{"compound": "triclinic Li4 O5 Po1", "space_group": "P-1", "method": "r²SCAN shifted to the HSE06 gap", "refractive index at 589 nm (at 39° from b)": 2.01, "refractive index at 589 nm (at 50° from c)": 2.05, "refractive index at 589 nm (at 36° from a)": 2.07}
{"compound": "monoclinic FePO4", "method": "r²SCAN+U shifted to the HSE06 gap", "refractive index at 589 nm (at 13° from a)": 1.76, "refractive index at 589 nm (along b)": 1.79, "refractive index at 589 nm (at 44° from c)": 1.79, "expt.": "FePO4 (phase not stated): refractive index 1.77 (at 589 nm, greatest principal value)"}
{"compound": "rhombohedral Dy1 K1 Se2", "space_group": "R-3m", "method": "r²SCAN+rVV10 shifted to the HSE06 gap", "refractive index at 589 nm (across c)": 2.47, "refractive index at 589 nm (along c)": 2.30}
{"compound": "triclinic Bi15 O48 Sr1 Ti12", "space_group": "P1", "method": "r²SCAN shifted to the HSE06 gap", "refractive index at 589 nm (at 40° from c)": 2.47, "refractive index at 589 nm (at 45° from b)": 2.56, "refractive index at 589 nm (at 45° from a)": 2.60}
{"compound": "orthorhombic Ba2 Se4 Si1", "space_group": "Pnma", "method": "r²SCAN+rVV10 shifted to the HSE06 gap", "refractive index at 589 nm (along a)": 2.51, "refractive index at 589 nm (along b)": 2.53, "refractive index at 589 nm (along c)": 2.45}
{"compound": "tetragonal Ba2 Se1 Te1", "space_group": "P4/mmm", "method": "r²SCAN+rVV10 shifted to the HSE06 gap", "refractive index at 589 nm (across c)": 2.45, "refractive index at 589 nm (along c)": 2.44}
{"compound": "orthorhombic F8 Pb1 Pu1 Tl2", "space_group": "Pmmm", "method": "r²SCAN shifted to the HSE06 gap", "refractive index at 589 nm (along a)": 1.81, "refractive index at 589 nm (along b)": 1.81, "refractive index at 589 nm (along c)": 1.82}
{"compound": "monoclinic Ag1 F6 Hg1 Ni1", "space_group": "C2/c", "method": "r²SCAN+U shifted to the HSE06 gap", "refractive index at 589 nm (along b)": 1.88, "refractive index at 589 nm (nearly perpendicular to the ab plane)": 1.96, "refractive index at 589 nm (at 6° from a)": 2.20}
{"compound": "orthorhombic Na1 O8 Pa2 W1", "space_group": "Cmmm", "method": "r²SCAN shifted to the HSE06 gap", "refractive index at 589 nm (along a)": 2.33, "refractive index at 589 nm (along b)": 3.71, "refractive index at 589 nm (along c)": 2.63}
{"compound": "monoclinic Fe1 H1 Li2 O8 P2", "space_group": "P21", "method": "r²SCAN+U shifted to the HSE06 gap", "refractive index at 589 nm (at 22° from c)": 1.74, "refractive index at 589 nm (along b)": 1.75, "refractive index at 589 nm (at 36° from a)": 1.77}
{"compound": "triclinic K1 Rb1 S3 Sn1", "space_group": "P-1", "method": "r²SCAN+rVV10 shifted to the HSE06 gap", "refractive index at 589 nm (at 12° from a)": 2.00, "refractive index at 589 nm (at 33° from c)": 2.11, "refractive index at 589 nm (at 33° from b)": 2.12}
{"compound": "CuRhO2", "space_group": "P63/mmc", "method": "r²SCAN shifted to the HSE06 gap", "refractive index at 589 nm (across c)": 3.02, "refractive index at 589 nm (along c)": 2.88}
{"compound": "tetragonal Ir1 Li4 O5", "space_group": "I4/m", "method": "r²SCAN shifted to the HSE06 gap", "refractive index at 589 nm (across c)": 3.95, "refractive index at 589 nm (along c)": 3.76}
{"compound": "triclinic Cu6 F11 O1", "space_group": "P1", "method": "r²SCAN shifted to the HSE06 gap", "refractive index at 589 nm (at 35° from c)": 2.32, "refractive index at 589 nm (at 57° from c)": 2.51, "refractive index at 589 nm (at 29° from a)": 2.73}
{"compound": "Ho3GaS6", "space_group": "Cmc21", "method": "r²SCAN shifted to the HSE06 gap", "refractive index at 589 nm (along a)": 2.57, "refractive index at 589 nm (along b)": 2.51, "refractive index at 589 nm (along c)": 2.57}
{"compound": "tetragonal Ac1 Mo1 O4", "space_group": "I41/a", "method": "r²SCAN+U shifted to the HSE06 gap", "refractive index at 589 nm (across c)": 2.24, "refractive index at 589 nm (along c)": 2.09}